Computed values

cristobalite-type BPO4 [I-4], +1% biaxial strain in the (001) plane by TASK => electron effective mass m* 0.61 m0